| crystal | symmetry | method | volume-specific absorption cross-section σ_abs/V of a small sphere in H₂O (400–700 nm) [μm²/μm³] | volume-specific absorption cross-section σ_abs/V of a small sphere in H₂O (700–1350 nm) [μm²/μm³] |
|---|---|---|---|---|
| MgTa₅Ir₆ | Immm, #71 | r2SCAN | 8.7 | 3.0 |